intermetallic NiAuCo₃In in P6̄m2, No. 187 by WC (remark: another spin order may be lower) -> total magnetic moment 5.01 μB per formula unit
NdPmF6 in P321 by r2SCAN (remark: 4f moments left out) -> net moment 0.00 μB/formula unit
Zn₂NbVO₇ (zinc niobium vanadium oxide) in Ima2, No. 46 by r2SCAN -> net magnetic moment per f.u. 0.00 μ_B
intermetallic Sr₃CaCu in P2₁/m, No. 11 by r2SCAN -> total spin moment 0.33 μB/formula unit
Na2CaMnP2O8 in P-3m1 by HLE16 (remark: another spin order may be lower) -> total magnetic moment per formula unit 5.00 μB
AlMoO₇P in R3̄m, No. 166 by r2SCAN+rVV10 -> total spin moment 0.00 μB per formula unit
Ta₄Sn₂MnLi₂S₉ in R3m, No. 160 by r2SCAN+rVV10 -> total magnetic moment 0.00 μB/formula unit
Bi₂KPo₂ in R3̄m, No. 166 by r2SCAN+rVV10 -> net moment per formula unit 0.00 μB
GeSiSe₄ in I4̄, No. 82 by r2SCAN+rVV10 -> total spin moment per formula unit 0.00 μB
intermetallic GdNaInHg in P4/nmm, No. 129 by PW91 (remark: another spin order may be lower) -> magnetic moment 7.13 μB per formula unit
MgMnTe₂ (magnesium manganese telluride) in P4̄m2, No. 115 by r2SCAN+U -> total magnetization 0.00 μB per formula unit
Tl₂GeO₃ in P1̄, No. 2 by HSEsol -> magnetic moment per formula unit 0.00 μB
TlScW₂O₈ (thallium scandium tungsten oxide) in C2/c, No. 15 by r2SCAN -> magnetic moment per formula unit 0.00 μB
MnHgSSe in P3m1 by RPBE (remark: another spin order may be lower) -> total magnetic moment 4.98 μB per formula unit
intermetallic Ba₄Tb₈Rh₁₄Ir₉ in P2/m, No. 10 by r2SCAN (remark: 4f moments left out) -> total magnetic moment per formula unit 0.00 μB
Cd4ZnTe5 in R3m by r2SCAN+rVV10 -> magnetic moment 0.00 μB per formula unit
MnBe₂P₂ (manganese beryllium phosphide) in I4̄2d, No. 122 by r2SCAN+rVV10 -> magnetic moment 0.00 μB per formula unit
Co3MnF12 in P-1 by r2SCAN+U -> magnetic moment 6.00 μB/formula unit
PtFe2 in P-3m1 by AM05 (remark: another spin order may be lower) -> magnetic moment 5.80 μB per formula unit
V₄S₂Te₃Se₃ in Pm, No. 6 by HISS (remark: another spin order may be lower) -> net magnetic moment 5.33 μB per formula unit
BiZn4Cr3(P2O7)4 in P1 by r2SCAN+U -> net magnetic moment 0.00 μB per formula unit
Ca₃Cu₁₂NiO₁₆ (calcium copper nickel oxide) in Fmm2, No. 42 by r2SCAN -> total magnetic moment per formula unit 0.00 μB
intermetallic Co₅Cu in P6̄2m, No. 189 by RPBE (remark: another spin order may be lower) -> magnetic moment 7.91 μB/formula unit
Ba3GaAs in C2/m by r2SCAN+rVV10 -> magnetic moment per formula unit 0.02 μB
MnP-type VAs by PBEsol -> magnetic moment 0.00 μB/formula unit
In₂RuO₆ (indium ruthenium oxide) in P2/c, No. 13 by r2SCAN -> magnetic moment 0.00 μB/formula unit
intermetallic CoPd₄In₅ in P4/mmm, No. 123 by r2SCAN (remark: another spin order may be lower) -> total magnetization 1.07 μB per formula unit
Cs₂CuF₄ (cesium copper fluoride) in I4/mmm, No. 139 by optB88-vdW -> magnetic moment per formula unit 0.00 μB
Ta₂ReRuSb₂ (tantalum rhenium ruthenium antimonide) in I4̄2d, No. 122 by PBE -> magnetic moment per formula unit 0.00 μB
intermetallic RuCu₃ in Fm3̄m, No. 225 by HSE06 (remark: another spin order may be lower) -> net magnetic moment 2.06 μB per formula unit
intermetallic Li₂BaSn in Pmmn, No. 59 by r2SCAN -> total spin moment 0.00 μB per formula unit
La₄Sb₂O in I4/mmm, No. 139 by r2SCAN+rVV10 -> magnetic moment 0.00 μB/formula unit